First-principles data

Task: estimate the r²SCAN result for ReSeS [F4̄3m, No. 216].
Answer: volumetric mass density 8.66 g/cc, ΔE vs. competing phases 7 meV per atom and cohesion energy 4.91 eV/atom

Task: estimate the r²SCAN result for Sr₂H₂Te [P3̄m1, No. 164].
Answer: volumetric mass density 3.98 g/cc, ΔE vs. competing phases 78 meV per atom and cohesion energy 3.24 eV/atom

Q: What does r²SCAN give for Ga [Imma, No. 74]?
A: The volumetric mass density is 6.10 g/cc, the cohesion energy is 2.72 eV/atom and the DOS at E_F is 0.27 per eV per atom.
When Ga (Cmce) is measured, the density is 5.9 g/cm³ (298 K, rounded value) and the cohesive energy is 66 kcal/mol (298 K).

Task: estimate the r2SCAN+rVV10 result for PtO₂ [P2₁/c, No. 14].
Answer: volumetric mass density 12.51 g/cc, ΔE vs. competing phases 72 meV per atom and cohesion energy 4.54 eV/atom
In experiments on PtO2 (P-3m1), the density is 10.2 g/cm³.